Computed values

monoclinic C13H14Cl2N2Zn(001) surface (space group P2_1/m, monoclinic), outermost layer Cl, subsurface 2 H, from the bulk band edges | r²SCAN+rVV10 | surface ionization potential (IP): 7.28 eV
tetragonal As3 Ga1 In2(116) surface (space group I-4m2, tetragonal), outermost layer As3 Ga1 In2, subsurface As3 Ga1 In2, from the bulk band edges | r²SCAN+rVV10 | surface ionization potential (IP): 5.04 eV
Cu2MgSnSe4 (space group I-4), (001) surface, ending in Cu (out of CuSn) over 2 Se, from the bulk band edges | r2SCAN | surface ionization potential (IP): 6.24 eV
X2-Lu2SiO5 (space group C2/c), (10-1) surface, ending in O over O and Lu, from the bulk band edges | HSE06 | surface ionization potential (IP): 8.34 eV
orthorhombic ordered RbAuSe0.5Te0.5(010) surface (space group Amm2, orthorhombic), 3.5 Å thick layer | r2SCAN (remark: doubtful: the cells may differ in a second way, such as a distortion that only some of them made, so their differences needn't come from the stated change) | surface ionization potential (IP): 4.21 eV